Compound & Space group & Theory & Average formation energy E_f for a vacancy set [eV] \\
\hline
CaPdZn & Pnma & DFT (r2SCAN) & 1.21 \\